Simulation summary

Formula & Symmetry & Functional & Result \\
\hline
ordered Ti0.5Hf0.5Se2 & P-3m1 & rev-vdW-DF2 & unit cell volume 138.7 Å³; number of atoms in the cell 6 \\
CaBi3 & Pm-3m & WC & unit cell volume 119.2 Å³; number of atoms in the cell 4; volume per atom 29.80 Å³ \\
Ra3Sc4O9 & R-3m & r2SCAN & conventional cell volume (hexagonal axes) 712.8 Å³; number of formula units Z 3; volume per atom 14.85 Å³ \\
La3AlSi2 & Pnma & r2SCAN & unit-cell volume 651.1 Å³; number of atoms in the cell 24 \\
AgSe & C2/m & optB86b-vdW & volume of the unit cell (16 atoms) 376.6 Å³ \\
zinc gallium sulfide (ZnGa2S4) & P-42m & r2SCAN & unit-cell volume (Z = 1) 145.1 Å³; volume per atom 20.73 Å³ \\
Ca2O5I & C2 & r2SCAN & volume of the conventional unit cell 255.8 Å³; number of formula units Z 2 \\
Ba(N3)Cl & P21/m & r2SCAN+rVV10 & unit-cell volume 189.5 Å³; number of formula units Z 2 \\
BaCa3O4 & Pm-3m & SevenNet-0 (machine-learned potential) & volume of the conventional unit cell 133.4 Å³; number of formula units Z 1 \\
CoNiSi2 & P4/mmm & LDA & unit-cell volume 41.46 Å³; number of atoms in the cell 4; volume per atom 10.37 Å³ \\
Rb2KTeH & P4/mmm & WC & volume of the conventional unit cell 163.1 Å³; number of atoms in the cell 5 \\
cubic BaCl2 & Fm-3m & r2SCAN & volume of the unit cell (Z = 4) 394.9 Å³ \\
Y2Mn3RuSi4 & C222 & r2SCAN+rVV10 & unit cell volume (20 atoms) 319.3 Å³ \\
filled skutterudite UFe4P12 & - & r2SCAN & conventional cell volume (Z = 2) 464.8 Å³ \\
ordered Cd0.75Hg0.25O & Pmmm & rev-vdW-DF2 & conventional cell volume 109.5 Å³; number of atoms in the cell 8 \\
P2S3 & P2/c & r2SCAN+rVV10 & unit cell volume 920.4 Å³; number of atoms in the cell 40; volume per atom 23.01 Å³ \\